First-principles data

CrRu4Ga3 (I4/mmm), 99Ru Mössbauer spectrum / DFT-r2SCAN / isomer shift against Ru metal (Ru) -0.46 mm/s / quadrupole coupling (Ru) -0.07 mm/s / field gradient Vzz (Ru) -0.88 ×10²¹ V/m² / field gradient's asymmetry (Ru) 0.01